Calculated properties

DFT (r2SCAN) gives Heusler Co2HfSn [Fm-3m, #225] a sizes of spin moments (with spin-orbit coupling, Co) of 1.23 μB and a net spin moment (with spin-orbit coupling) of 2.00 μB per formula unit.

DFT (r2SCAN) predicts that orthorhombic TaNi4B2 [Cmmm, #65] has a sizes of spin moments (with spin-orbit coupling, Ni) of 0.24 μB and a net spin moment (with spin-orbit coupling) of 0.98 μB per formula unit.

DFT (r2SCAN) gives tetragonal ordered Hf0.5Zr0.5Fe [P4/mmm, #123] a sizes of spin moments (with spin-orbit coupling, Fe) of 1.25 μB.

DFT (r2SCAN) predicts that monoclinic Ag2Mn2TaS6 [C2/m, #12] has a sizes of spin moments (with spin-orbit coupling, Mn) of 3.97 μB.

r²SCAN+U predicts that Sr4CoHfO8 [Cmmm] has a sizes of spin moments (with spin-orbit coupling, Co) of 1.00 μB.

r²SCAN+rVV10 gives hexagonal MnNb4Te8 [P63/mmc, #194] a sizes of spin moments (with spin-orbit coupling, Mn) of 4.15 μB.

DFT (r2SCAN) gives trigonal Cm2CF2 [P-3m1, #164] a sizes of spin moments (with spin-orbit coupling, Cm) of 6.32 μB.

DFT (r2SCAN) predicts that Mn2Ni9Sn [P4/mmm] has a sizes of spin moments (with spin-orbit coupling, Mn) of 3.55 μB and a net spin moment (with spin-orbit coupling) of 11.86 μB per formula unit.

DFT (r2SCAN) gives Ti3Nb3Bi2 [R32] a sizes of spin moments (with spin-orbit coupling, Ti) of 0.38 μB and a net spin moment (with spin-orbit coupling) of 1.64 μB per formula unit.

r²SCAN+U+rVV10 predicts that KPbFe2Br8 [C2/m] has a sizes of spin moments (with spin-orbit coupling, Fe) of 3.72 μB.

DFT (r2SCAN) predicts that RhPtGa [Pnma] has a sizes of spin moments (with spin-orbit coupling, Rh) of 0.22 μB and a net spin moment (with spin-orbit coupling) of 0.27 μB per formula unit.

r²SCAN+rVV10 gives tetragonal Cs2ReO2Cl4 [I4/mmm, #139] a sizes of spin moments (with spin-orbit coupling, Re) of 0.36 μB.

r²SCAN+rVV10 gives monoclinic Na2PuSnTe4 [P2/m, #10] a sizes of spin moments (with spin-orbit coupling, Pu) of 4.62 μB and a net spin moment (with spin-orbit coupling) of 0.02 μB per formula unit.

DFT (r2SCAN) gives C15 HfCr2 a sizes of spin moments (with spin-orbit coupling, Cr) of 2.10 μB.

DFT (r2SCAN) gives tetragonal K4NpF10 [I4/m, #87] a sizes of spin moments (with spin-orbit coupling, Np) of 1.10 μB and a net spin moment (with spin-orbit coupling) of 0.90 μB per formula unit.

r²SCAN+U predicts that monoclinic TlTiVF6 [C2/c, #15] has a sizes of spin moments (with spin-orbit coupling, Ti) of 0.73 μB and a sizes of spin moments (with spin-orbit coupling, V) of 2.27 μB.

DFT (r2SCAN) gives tetragonal MgCrAu14 [P4/mmm, #123] a sizes of spin moments (with spin-orbit coupling, Cr) of 3.83 μB and a net spin moment (with spin-orbit coupling) of 4.41 μB per formula unit.

DFT (r2SCAN) gives V2Pd9Pt [P4/mmm] a sizes of spin moments (with spin-orbit coupling, V) of 1.64 μB.

r²SCAN+rVV10 gives monoclinic NaOsCl5 [C2/c, #15] a sizes of spin moments (with spin-orbit coupling, Os) of 1.05 μB.

DFT (r2SCAN) predicts that orthorhombic Ni14PtSn [Amm2, #38] has a sizes of spin moments (with spin-orbit coupling, Pt) of 0.17 μB and a net spin moment (with spin-orbit coupling) of 9.78 μB per formula unit.

DFT (r2SCAN) gives monoclinic Na2SrNpO4 [P2/m, #10] a sizes of spin moments (with spin-orbit coupling, Np) of 2.42 μB and a net spin moment (with spin-orbit coupling) of 2.87 μB per formula unit.

DFT (r2SCAN) gives monoclinic Ag2Pb2NpO6 [C2/m, #12] a sizes of spin moments (with spin-orbit coupling, Np) of 0.80 μB and a net spin moment (with spin-orbit coupling) of 0.93 μB per formula unit.

r²SCAN+rVV10 predicts that orthorhombic ScCrTe4 [Imma, #74] has a sizes of spin moments (with spin-orbit coupling, Cr) of 3.05 μB.

r²SCAN+U predicts that MnSbO4 [Cmmm] has a sizes of spin moments (with spin-orbit coupling, Mn) of 3.37 μB.